scheelite-type yttrium arsenate (I4<sub>1</sub>/a)
functional: r²SCAN
shear modulus: 77 GPa
Young's modulus: 198 GPa

TiIrO4 (Cmmm), 193Ir Mössbauer spectrum
functional: r²SCAN
isomer shift against Ir metal (Ir): -0.90 mm/s

NiAs-type aluminum arsenide (P6<sub>3</sub>/mmc), T/K = 300
functional: r²SCAN
cubic forces at classical thermal displacements percent of harmonic: 20
four phonon percent of heat carrying phonons scattering: 7
tunnelling percent of conductivity: 6

LaRh6Si3Sb (P-6m2)
functional: r²SCAN
resistivity times mean free path along worst axis: 23.7 ×10⁻¹⁶ Ω m²

manganese titanium sulfide MnTi<sub>4</sub>S<sub>8</sub> (C2/m)
functional: r²SCAN
states at the Fermi level: 0.35 per eV per atom

Tl<sub>2</sub>SnTeS<sub>2</sub> (Cmcm)
functional: DD-r²SCANH with spin-orbit coupling
excess of the least direct gap over the band gap by DD-r2SCANH: 0.30 eV

hcp strontium
functional: PET-OMAD-S (machine-learned potential)
shear modulus (Hill average): 6.19 GPa
Young's modulus (Hill average): 15.79 GPa
energy relative to the fcc structure: 5.77 meV/atom
Poisson's ratio (Hill average): 0.276
longitudinal speed of sound in a polycrystal: 2.675 km/s
transverse speed of sound in a polycrystal: 1.489 km/s
lab value: Sr (Fm-3m): shear modulus 6.03 GPa, Young's modulus 15.7 GPa; Sr (fcc, Fm-3m): Poisson's ratio 0.28 (polycrystal), transverse speed of sound 1530 m/s (298 K); Sr (α (Cu type, fcc), Fm-3m): longitudinal speed of sound 2.78 km/s

Cd<sub>2</sub>SnGeAs<sub>4</sub> (I-4), p-type carriers
functional: r²SCAN with spin–orbit coupling
remark: The undoped crystal's own electrons and holes change the coefficient by 10 μV/K or more up to 10¹⁸ per cm³ at 300 K, up to 10¹⁹ at 600 K and up to 10²⁰ at 900 K, and the second set's often at heavier doping and lower temperature too. Those values, of which some even have their sign reversed, hang on the gap, and on giving electrons and holes the same relaxation time. r2SCAN usually makes a gap too narrow. HSE06 gives these bands a gap of 0.39 eV
highest power factor over relaxation time (with a coefficient of at least 100 microvolt per K, 300 K): 6.2 ×10¹⁰ W/(m K² s)
highest power factor over relaxation time (with a coefficient of at least 100 microvolt per K, 600 K): 26 ×10¹⁰ W/(m K² s)